Computed values

compound & symmetry & theory & result \\
\hline
NH₄TcO₄ & I4₁/a & r2SCAN+rVV10 & mean N on-site force constant 1062 N/m; mean H on-site force constant 266 N/m; mean Tc on-site force constant 1136 N/m; mean O on-site force constant 278 N/m \\
MgGa2SnAs4 & I-42m & r2SCAN+rVV10 & mean Mg on-site force constant 111 N/m; mean Ga on-site force constant 136 N/m; mean Sn on-site force constant 176 N/m; mean As on-site force constant 158 N/m \\
ScNaS₂ & R3̄m & r²SCAN & mean Na on-site force constant 38 N/m; mean Sc on-site force constant 134 N/m; mean S on-site force constant 111 N/m \\
AlCdSbSe & R3m & r2SCAN+rVV10 & mean Cd on-site force constant 81 N/m; mean Al on-site force constant 148 N/m; mean Sb on-site force constant 149 N/m; mean Se on-site force constant 117 N/m \\
ordered W₀.₇₅Mo₀.₂₅S₂ & P6̄m2 & r2SCAN+rVV10 & mean W on-site force constant 447 N/m; mean Mo on-site force constant 423 N/m; mean S on-site force constant 224 N/m \\
AuLi₃S₂ & Ibam & r²SCAN & mean Li on-site force constant 38 N/m; mean Au on-site force constant 121 N/m; mean S on-site force constant 119 N/m \\
NpBr3 & P63/m & r2SCAN+rVV10 & mean Np on-site force constant 104 N/m; mean Br on-site force constant 68 N/m \\
SrC2-II & C2/c & r²SCAN & mean Sr on-site force constant 88 N/m; mean C on-site force constant 467 N/m \\
Pt₂TlS₃ & P3̄m1 & r²SCAN & mean Tl on-site force constant 28 N/m; mean Pt on-site force constant 255 N/m; mean S on-site force constant 174 N/m \\
CuAlTiS4 & Imma & r²SCAN & mean Cu on-site force constant 84 N/m; mean Al on-site force constant 122 N/m; mean Ti on-site force constant 121 N/m; mean S on-site force constant 147 N/m \\
ZrBa₄O₆ & R3̄c & r²SCAN & mean Ba on-site force constant 102 N/m; mean Zr on-site force constant 317 N/m; mean O on-site force constant 107 N/m \\
CuS₂O₅ & C2/c & r2SCAN+rVV10 & mean Cu on-site force constant 212 N/m; mean S on-site force constant 657 N/m; mean O on-site force constant 290 N/m \\
MgS₂ & Pa3̄ & r²SCAN & mean Mg on-site force constant 90 N/m; mean S on-site force constant 153 N/m \\
PdAgF₆ & P1̄ & r²SCAN & mean Ag on-site force constant 184 N/m; mean Pd on-site force constant 731 N/m; mean F on-site force constant 138 N/m \\
AlSrSiN₃ & P2₁ & r²SCAN & mean Sr on-site force constant 123 N/m; mean Al on-site force constant 361 N/m; mean Si on-site force constant 536 N/m; mean N on-site force constant 329 N/m \\
AuNiCuO₄ & Imma & r2SCAN+U & mean Cu on-site force constant 95 N/m; mean Ni on-site force constant 212 N/m; mean Au on-site force constant 547 N/m; mean O on-site force constant 164 N/m \\
ZrY₂S₅ & Pnma & r²SCAN & mean Y on-site force constant 114 N/m; mean Zr on-site force constant 197 N/m; mean S on-site force constant 123 N/m \\
cadmium(II) sulfide & Pmmn & r2SCAN+rVV10 & mean Cd on-site force constant 97 N/m; mean S on-site force constant 121 N/m \\
CdZn3Se4 & Amm2 & r2SCAN+rVV10 & mean Cd on-site force constant 110 N/m; mean Zn on-site force constant 94 N/m; mean Se on-site force constant 137 N/m \\
MgCaBaSb₂ & Cmc2₁ & r2SCAN+rVV10 & mean Ba on-site force constant 52 N/m; mean Ca on-site force constant 65 N/m; mean Mg on-site force constant 72 N/m; mean Sb on-site force constant 82 N/m \\
ordered ZrBr₁.₅Cl₁.₅ & P6̄2m & r2SCAN+rVV10 & mean Zr on-site force constant 200 N/m; mean Br on-site force constant 79 N/m; mean Cl on-site force constant 87 N/m \\
AlGaCu₂Se₄ & I4̄2m & r²SCAN & mean Cu on-site force constant 68 N/m; mean Ga on-site force constant 144 N/m; mean Al on-site force constant 159 N/m; mean Se on-site force constant 148 N/m \\
MgCo2O4 & Fd-3m & r2SCAN+U & mean Mg on-site force constant 219 N/m; mean Co on-site force constant 515 N/m; mean O on-site force constant 288 N/m \\
Al₄CaSrO₈ & Imm2 & r²SCAN & mean Sr on-site force constant 71 N/m; mean Ca on-site force constant 125 N/m; mean Al on-site force constant 479 N/m; mean O on-site force constant 275 N/m \\